DFT results

According to DFT-r2SCAN, WAs6O12 in #148 has a mass density of 4.00 g cm⁻³ and a cohesive energy of the solid of 4.52 eV per atom.

According to DFT-r2SCAN, intermetallic Ti5Ir6Al in #71 has a mass density of 13.43 g cm⁻³, an average nearest-neighbor distance of 2.637 Å, a lattice parameter a of 4.161 Å, a lattice constant b of 6.830 Å, a lattice parameter c of 12.35 Å and an average distance from the Ir site to the atoms in its nearest-neighbour shell of 2.821 Å.

At the a learned potential level, a-Ge–As–Sb–Te–S (12 at.% Ge, 14 at.% As, 25 at.% Sb, 19.1 at.% Te and 29.9 at.% S) shows a ρ of 4.654 g cm⁻³, a number density of 33.523 atoms/nm³ and an average coordination number Z of 2.767.

At the vdW-DF-cx level, LaPd3H6 (lanthanum palladium hydride) in #146 shows a mass density of 7.90 g cm⁻³, a formation energy with respect to competing phases of 44 meV atom⁻¹ and a total density of states (TDOS) at EF of 0.15 per eV per atom.

According to r2SCAN+rVV10, amorphous Ge14Te71Se15 (remark: a learned potential made the glass) has a ρ of 5.350 g cm⁻³, a modulus of elasticity of 17.9 GPa, an average atomic coordination of 2.40, a mean nearest-neighbour bond distance of 2.678 Å and a formation energy per atom of 0.0409 eV per atom.

At the DFT-r2SCAN level, Ir5Al4Si in R-3m shows a mass density of 13.61 g cm⁻³, a formation energy with respect to competing phases of 115 meV atom⁻¹, a cohesive energy of the solid of 6.33 eV per atom and a total density of states (TDOS) at EF of 0.54 per eV per atom.

At the r2SCAN+U level, delafossite CuRhO2 in R-3m shows a mass density of 7.02 g cm⁻³ and a formation energy with respect to competing phases of -50 meV atom⁻¹.

At the DFT-r2SCAN level, intermetallic Sc3Os2Tl in #164 shows a mass density of 10.95 g cm⁻³, a formation energy with respect to competing phases of 106 meV atom⁻¹, a cohesive energy of the solid of 5.43 eV per atom and a total density of states (TDOS) at EF of 0.44 per eV per atom.